DFT results

crystal & symmetry & theory & result \\
\hline
WSbI & P-6m2 & rev-vdW-DF2 & volume of the conventional unit cell 144.6 Å³; number of formula units Z 2; volume per atom 24.10 Å³ \\
Ti2CSi & Imm2 & HSE03 & unit cell volume 97.07 Å³; number of atoms in the cell 8 \\
Ta2NbVN4 & Pmm2 & DFT (r2SCAN) & volume of the conventional unit cell (8 atoms) 82.32 Å³ \\
zinc germanate & R-3 & r2SCAN+rVV10 & cell volume V (hexagonal axes, 126 atoms) 1657 Å³ \\
WMo2N & Cmcm & DFT (r2SCAN) & cell volume 207.7 Å³; number of atoms in the cell 16 \\
paraelectric rubidium dihydrogen phosphate & I-42d & DFT (r2SCAN) & volume of the unit cell 416.0 Å³; number of formula units Z 4 \\
Cr2In & I4/mmm & DFT (PBEsol) & volume of the conventional unit cell 84.51 Å³; number of formula units Z 2 \\
BaPd2Au & R-3m & DFT (r2SCAN) & unit cell volume (hexagonal axes) 296.4 Å³; number of formula units Z 3 \\
Sc2Ru5SnB2 & P4/mbm & DFT (r2SCAN) & cell volume V 275.2 Å³; number of atoms in the cell 20 \\
NaYIr5Au5 & Cmm2 & DFT (PBEsol) & unit cell volume 440.1 Å³; number of atoms in the cell 24; volume per atom 18.34 Å³ \\
Ca2H3Cl & P-3m1 & PET-OMat-S (machine-learned potential) & unit cell volume 85.36 Å³; number of formula units Z 1 \\
K3SmAs2S8 & C2/c & r2SCAN+rVV10 & cell volume (Z = 4) 1510 Å³ \\